We ran DFT (r2SCAN) on A15 V3Co and found that its C11 is 442 GPa, its C12 is 122 GPa and its C44 is 99.0 GPa.
When orthorhombic YRuIr (Imma) is calculated with DFT (r2SCAN), the C11 is 273 GPa, the C12 is 133 GPa, the C13 is 189 GPa, the C22 is 306 GPa, the C23 is 137 GPa and the C33 is 253 GPa.
When monoclinic Fe3Ni8 (C2/m) is calculated with DFT (r2SCAN), the C11 is 336 GPa, the C12 is 175 GPa, the C13 is 113 GPa, the C22 is 282 GPa, the C23 is 174 GPa and the C33 is 328 GPa.
We ran DFT (r2SCAN) on monoclinic Sr2PtP2 (C2/m) and found that its C46 is -3.0 GPa.